CaCuScSe3 in #11
functional: r2SCAN meta-GGA
ΔE_hull: 0.0 meV/atom
crystal binding energy relative to isolated atoms: 4.57 eV per atom
ρ_calc: 4.83 g/cm³

La2Co2BC3 in #1
functional: HSE06 hybrid DFT
remark: doubtful: it includes the strain energy of another functional's geometry
ΔEf: -0.2 eV per atom

CaRu2O6 in #62
functional: r2SCAN meta-GGA
Curie–Weiss temperature: -769 K

B4TeO8 in C2/c, at 600 K
functional: r2SCAN meta-GGA
phonon thermal conductivity along the a axis: 4.8 W/m-K
κL,b: 4.8 W/m-K
lattice part of the thermal conductivity along c: 5.5 W/m-K

BaZnSnS4 in #43, Sn_Zn, Wyckoff 16b, (x, y, z) = (0.11, 0.12, 0.75)
functional: r²SCAN+rVV10 with HSE06 band edges
remark: further charges may be stable
zero-phonon energy for electron capture at a centre of charge +1: 1.83 eV
dFC (electron capture, initial charge state +1): 0.79 eV
mean phonon energy Eph for capture of an electron by the +1 charge state: 28 meV
Huang–Rhys factor S (lower bound, electron capture, q = +1): 28.3
classical barrier for nonradiative electron capture in the +1 charge state: 0.34 eV
photoluminescence peak energy for radiative recombination of a conduction-band electron with the defect in charge state +1: 1.04 eV

CuTh2Nb3O12 in #15
functional: HSE06 hybrid DFT
calculated band gap with SOC: 2.65 eV

wurtzite gallium mononitride, (Cd_Ga–P_N) defect complex
functional: HSE06 hybrid DFT
remark: Cd_Ga–P_N(+5) can rearrange into a lower defect; Cd_Ga–P_N(+5) may not be converged; Cd_Ga–P_N can rearrange into a lower defect
spin magnetic moment in the +5 charge state: 0 Bohr magnetons

GaPSe4 in #112
functional: HSEsol+SOC
calculated band gap: 2.4 eV